Calculated properties

Formula  Space group  Case  Theory  Remark  Isotropic surface stress f (tensile positive) [N/m]
Ni₂Si (dinickel silicide)  Pnma  (0 0 1)-oriented surface, outermost layer Ni, subsurface Si  r2SCAN  -  2.3
FeGaNd₃Se₇(112̄0) surface  P6₃  outermost layer Nd, subsurface Nd and Se  r2SCAN  4f levels left out  0.5
HfOZr(0 1 0) surface  P2₁/c  outermost layer half a plane of O, subsurface HfZr  r2SCAN  -  0.5
CCo₃Sc(1 1 1) surface  Pm3̄m  outermost layer half a plane of C, subsurface ScCo₃  r2SCAN  -  1.6
BaFO₄Ru(0 1 0) surface  P1̄  outermost layer O, subsurface O  r2SCAN  -  0.0
YbTl  Pm-3m  (111) surface, ending in half a plane of Tl over Yb  r2SCAN  -  1.0
Ni2In-type AlZr₂(0001) surface  -  outermost layer half a plane of Zr, subsurface ZrAl  r2SCAN  -  1.2
Sc3AsTe3  P63/m  (11-20) surface, ending in half a plane of As over Sc  r2SCAN+rVV10  -  0.7
Sn(SCN)F  Pnma  (001) surface, ending in S over SnC  r2SCAN+rVV10  -  0.2
NSiTi₃(0 1 0) surface  Cmcm  outermost layer Si, subsurface 2 Ti  r2SCAN  -  0.6
B₂CrF₈(1 1 1̄) surface  C2/c  outermost layer F, subsurface B  r2SCAN+U  -  0.3
InRhSm(101̄0) surface  P6̄2m  outermost layer Sm, subsurface Rh  r2SCAN  -  0.8
TlGaTe₂ (thallium gallium ditelluride)  I4/mcm  (1 0 1)-oriented surface, outermost layer Te, subsurface TlGa  r2SCAN+rVV10  -  -0.1
ErGe₂Ir(1 0 0) surface  Immm  outermost layer ErGe2Ir, subsurface ErGe2Ir  r2SCAN  -  1.7
CaRh2Ge2  I4/mmm  (103) surface, ending in Rh over Ge  r2SCAN  -  -0.2
AsBiCd₂O₆(0 1 0) surface  Cmc2₁  outermost layer 2 O, subsurface OAs  r2SCAN  -  0.7
NiAs-type CrSe  P63/mmc  (0001) surface, ending in half a plane of Se over Cr  r2SCAN  -  0.5
CrGa₄(1 1 0) surface  Im3̄m  outermost layer half a plane of Ga, subsurface CrGa₂  r2SCAN  -  -0.5
AuY₃(1 0 0) surface  Pnma  outermost layer 2 Y, subsurface Au  r2SCAN  -  0.9
Ba₂Bi₂O₅(1 0 1̄) surface  P2₁/c  outermost layer BaO, subsurface Bi  r2SCAN  -  0.1
Ni₇PtSi₈(0 1 0) surface  P1̄  outermost layer Ni, subsurface Si, Ni and Si  r2SCAN  -  1.7
AuSn₂Sr(1 3 1) surface  Cmcm  outermost layer Au, subsurface Sn  r2SCAN  -  1.1
ordered Mg₀.₂Zn₀.₈Se(112̄0) surface  P3m1  outermost layer MgZn₄Se₅, subsurface MgZn₄Se₅  r2SCAN  -  0.3
SrRhSi2  P21/m  (100) surface, ending in Sr over Si  r2SCAN  -  1.1
In₂S₃ (indium sulphide)  Cc  (0 1 0)-oriented surface, outermost layer InS₂, subsurface InS  r2SCAN+rVV10  -  -0.3
AlPt₆Y₂(1 1 0) surface  C2/m  outermost layer Pt, subsurface Y  r2SCAN  -  1.4
AgGe₂PdSr(1 1 2) surface  I4̄m2  outermost layer Ge, subsurface SrPdAg  r2SCAN  -  0.4
Ca₂InO₆Rh(0 1 0) surface  P2₁/c  outermost layer O, subsurface O  r2SCAN  -  0.0
Zr2Se  Pnnm  (100) surface, ending in Se over Zr  r2SCAN  -  1.2
Ge₃SSe₂(1 0 1̄) surface  C2/m  outermost layer Ge3SSe2, subsurface Ge3SSe2  r2SCAN  -  -0.9
MnP-type IrSi  Pnma  (100) surface, ending in half a plane of Ir over Si  r2SCAN  -  0.3